Calculated properties

Calculations on SrZn2SiAs (I4mm) with LDA yield an atomic volume of 19 Å³/atom.

With r2SCAN, we obtain for Heusler AlZrCo$_2$(111) (outermost layer half a layer of Zr, subsurface Co) a Zr surface-atom displacement along the outward normal, referenced to the slab center of -0.09 angstrom.

Calculations on p-type carriers in Ag$_3$AsO$_4$ (R3c) with r2SCAN + SOC (remark: The undoped crystal's own electrons and holes change the coefficient by 10 μV/K or more up to 10¹⁸ per cm³ at 300 K, up to 10²⁰ at 600 K and up to 10²⁰ at 900 K, and the second set's often at heavier doping and lower temperature too. Those values, of which some even have their sign reversed, hang on the gap, and on giving electrons and holes the same relaxation time. r2SCAN usually makes a gap too narrow. HSE06 gives these bands a gap of 1.40 eV) yield a thermoelectric power at 600 K and a carrier density of 1e+18 cm⁻³ of -237 uV/K, a thermoelectric power at 600 K and a carrier density of 1e+19 cm⁻³ of 22 uV/K, a thermoelectric power at 600 K and a carrier density of 1e+20 cm⁻³ of 364 uV/K and a thermoelectric power at 600 K and a carrier density of 1e+21 cm⁻³ of 184 uV/K.

With r2SCAN shifted to the HSE06 gap, we obtain for YAgTe2O8 (I-4) a calculated offset of the absorption onset above the band gap of 0.60 eV, an absorption threshold for vertical transitions at α = 10 μm⁻¹ of 3.61 eV, a direct absorption coefficient at 589 nm of 0.00 per μm and a maximum theoretical PV efficiency for a 0.5-micrometer-thick absorber (direct absorption only) of 7.0 %.